| crystal | space group | theory | interlayer binding energy without relaxation of the isolated layer [meV/Å^2] | basal spacing of the crystal [Å] | closest interlayer contact distance [Å] |
|---|---|---|---|---|---|
| C5H5Ag2Cl2NS | No. 14 | r2SCAN+rVV10 | 61.9 | 9.52 | 2.22 |